Computed values

## Nb₃Pd₂ (space group #139)
r2SCAN results
real part of the dielectric function at 633 nm: -9.6
absorptive part ε2 of the complex permittivity for 633 nm light: 26

## CuGaSe₃Ti (space group #63)
r2SCAN results
distance between the nearest copper and selenium atoms: 2.36 Å
distance between the nearest titanium and selenium atoms: 2.61 Å
distance between the nearest gallium and selenium atoms: 3.06 Å

## Ga4Te (space group I4/m)
r2SCAN+rVV10 results
magnetic moment per atom: 0.00 μB/atom

## IrSiU (space group #62)
r2SCAN results
calculated band-gap energy (incl. SOC): 0.00 eV

## BiSbS3 (space group C2/m)
r2SCAN results
lowest hole effective mass in any crystal direction: 1.17 m_e
largest principal effective mass of holes: 1.78 m_e
density of states effective mass of holes mdh: 4.41 m_e
splitting between the top two valence bands at the VBM: 0.10 eV
minimum splitting between the top two valence bands near the VBM: 0.03 eV
magnitude of the exchange splitting of the valence band edge: 0.00 eV

## SrRuO3 (space group Imma)
SCAN results
mean density of states in a window of roughly ±0.4 eV centred on EF: 0.835 states/eV per atom
largest atomic spin magnetic moment: 0.000 μ_B
expt.: SrRuO3 (perovskite, Pnma): ordered moment = 1.4 μB (for Ru, neutron diffraction)

## CuMg2F6 (space group P42/mnm)
r2SCAN+U results
electric field gradient (EFG) Vzz at copper nuclei: 31.8 ×10²¹ V/m²
copper electric field gradient (EFG) asymmetry parameter: 0.20
magnitude of the Cu quadrupole coupling constant: 169 MHz
Cu NQR frequency ν_NQR (highest line): 85.2 MHz
electric field gradient (EFG) Vzz at magnesium nuclei: -1.13 ×10²¹ V/m²
magnesium electric field gradient (EFG) asymmetry parameter: 0.81

## C₂₄H₁₈CuN₈O₂ (space group #2)
r2SCAN+rVV10 results
magnetic moment per atom: 0.00 μB/atom

## CdCl₃Rb (space group #62), Cd-site Tm (Tm(Cd))
DD-RSH-CAM results
remark: further charges may be stable; 4f levels left out
(+/-) transition level above the valence band: 6.06 eV
(+/-) transition level below the conduction band: 1.00 eV

## Cs3MnO3 (space group P-1)
r2SCAN+U results
formation energy relative to the convex hull: 0.0 meV per atom
crystallographic density Dx: 5.02 g/cm3

## chalcopyrite MgSnAs2 (space group I-42d), electrons
r2SCAN with spin–orbit coupling results
thermopower at 900 K for a doping level of 1e+18 cm⁻³: -367 μV/K
thermopower at 900 K for a doping level of 1e+19 cm⁻³: -195 μV/K
thermopower at 900 K for a doping level of 1e+20 cm⁻³: -132 μV/K

## Ga2AlAsTe3 (space group Cm)
HSE06 with spin–orbit coupling results
undoped electrical conductivity over relaxation time along the best-conducting direction at 600 K: 0.0058 ×10¹⁸ per Ω m s
undoped electrical conductivity over relaxation time along the best-conducting direction at 900 K: 0.14 ×10¹⁸ per Ω m s
σ/τ (no doping, second principal direction, T = 600 K): 0.0045 ×10¹⁸ per Ω m s
σ/τ (no doping, second principal direction, T = 900 K): 0.10 ×10¹⁸ per Ω m s
σ/τ (no doping, third principal direction, T = 600 K): 0.0018 ×10¹⁸ per Ω m s
σ/τ (no doping, third principal direction, T = 900 K): 0.036 ×10¹⁸ per Ω m s

## ordered K₂S₀.₅Se₀.₅ (space group #123)
r2SCAN results
lowest zone-center optical phonon frequency (negative if imaginary): 77.51 cm⁻¹
lattice thermal conductivity parallel to c (300 K): 2.442 W/m-K
κl,avg (300 K, no isotope scattering): 2.684 W/m-K

## In₂O₆SnSr (space group #146)
r2SCAN shifted to the HSE06 gap results
threshold energy for direct absorption of 1 per micrometer: 3.48 eV
calculated offset of the absorption onset above the band gap: 0.46 eV
threshold energy for direct absorption of 10 per micrometer: 4.17 eV
direct contribution to the absorption coefficient at 589 nm: 0.00 per μm
ideal solar cell efficiency for a 0.5 μm thick absorber with direct absorption only: 1.5 %

## zinc-blende AsGa (space group #216), N–vacancy complex (N(As)–Va(As))
HSE06 results
remark: N_As–v_As can rearrange into a lower defect
(3+/+) transition level above the valence band: 0.08 eV
(3+/+) transition level below the conduction band: 1.27 eV
(+/-) transition level above the valence band: 0.76 eV
(+/-) transition level below the conduction band: 0.59 eV

## GePdSrZn₂ (space group #44)
r2SCAN results
energy width ΔE of the hyperbolic window: 0.00 eV
average interband ε₂ between 800 and 2500 nm: 22

## Ca₈La₄N₁₈Ni₃Ti₆ (space group #139)
PBEsol+DMFT at 600 K with a fixed double counting results
magnetic-ion PDOS normalized to the total DOS at the poorer DMFT gap edge (0 when the gap is absent or determined by a wide band): 0.00 %

## Ba₄Cu₆NiO₁₅Y₂ (space group #8)
r2SCAN+U results
magnetic moment per atom: 0.01 μB/atom

## RbSe6 (space group C2/c)
r2SCAN+rVV10 results
occupation n_4p per Rb atom: 6.0
Rb 4p-band center vs. EF (occupied states): -11.22 eV
occupation n_4p per Se atom: 4.2
Se 4p-band center vs. EF (occupied states): -3.63 eV

## CuLaSe₂ (space group #14), native Cu interstitial (Cuᵢ), optimal growth conditions for forming the defect
r2SCAN with HSE06 band edges results
formation energy (charge +1, Fermi level at VBM): -0.10 eV
formation energy (charge -1, Fermi level at VBM): 3.11 eV

## ClCoI (space group #33)
r2SCAN+U+rVV10 results
calculated energy gap: 2.35 eV

## AgGa₃Sr₂ (space group #187)
MS2 results
calculated energy gap: 0.00 eV

## Mg7ZnIn12 (space group P-1)
r2SCAN results
orbital-resolved DOS at EF for Zn 3d (eV⁻¹ per Zn atom): 0.005
orbital-resolved DOS at EF for In 5s (eV⁻¹ per In atom): 0.11
orbital-resolved DOS at EF for In 5p (eV⁻¹ per In atom): 0.44

## GdPt₂Si₂ (space group #129), 155Gd Mössbauer spectroscopy
r2SCAN results
Gd isomer shift relative to the SmPd₃ source: 0.64 mm/s
Gd quadrupole coupling constant: 2.12 mm/s
electric field gradient (EFG) Vzz at gadolinium nuclei: 4.82 ×10²¹ V/m²
gadolinium electric field gradient (EFG) asymmetry parameter: 0.02